According to PET-OMat-S (machine-learned potential), rhombohedral MnV3Ti2 (R-3m, rhombohedral) has a conventional cell volume (hexagonal axes) of 258.0 Å³ and a number of atoms in the cell of 18. At the BEEF-vdW level, CaAuLi (Imm2) shows a conventional cell volume (Z = 4) of 282.0 Å³ and a volume per atom of 23.50 Å³. According to TPSS, tetragonal GeTiO3 (P4mm, tetragonal) has a conventional cell volume of 62.44 Å³ and a number of formula units Z of 1. According to rMS-RPBEl, VPd (P4/mmm) has a conventional cell volume (2 atoms) of 27.75 Å³. At the SOGGA level, tetragonal CuNa2KO2 (I4/mmm, tetragonal) shows a conventional cell volume (12 atoms) of 194.5 Å³. According to PBEsol, trigonal NiCoTiSi6 (P3m1, trigonal) has a conventional cell volume of 124.7 Å³ and a number of atoms in the cell of 9. According to PET-OMat-S (machine-learned potential), rhombohedral InYTeSe (R3m, rhombohedral) has a conventional cell volume (hexagonal axes, Z = 3) of 379.9 Å³. According to r2SCAN+U, Co3Mn3Sb2O16 (P1) has a conventional cell volume of 252.7 Å³ and a number of formula units Z of 1. At the PBE level, V3Al2C (P4132) shows a conventional cell volume of 297.1 Å³ and a number of atoms in the cell of 24. According to PBEsol, monoclinic Ti3CrP4 (P2/m, monoclinic) (remark: not the ground state) has a conventional cell volume of 117.2 Å³ and a number of formula units Z of 1. According to r2SCAN, monoclinic SnGaCa2N3 (P21/c, monoclinic) has a conventional cell volume of 417.8 Å³, a number of atoms in the cell of 28 and a volume per atom of 14.92 Å³. According to HSE06, chalcopyrite BeSiAs2 (I-42d, tetragonal) has a conventional cell volume of 301.7 Å³ and a number of atoms in the cell of 16. At the r2SCAN level, cubic Al12ZnY4 (Im-3m, cubic) shows a conventional cell volume (Z = 2) of 651.4 Å³. According to MACE-MPA-0 (machine-learned potential), CdZnIn4O8 (F-43m) has a conventional cell volume of 776.1 Å³ and a number of atoms in the cell of 56. At the PBE+D3(BJ) level, tetragonal HgCd2Br3I3 (I-4m2, tetragonal) shows a conventional cell volume (18 atoms) of 600.9 Å³. At the HSE06 level, triclinic Zr3Y4O12 (P1, triclinic) shows a conventional cell volume (19 atoms) of 250.2 Å³.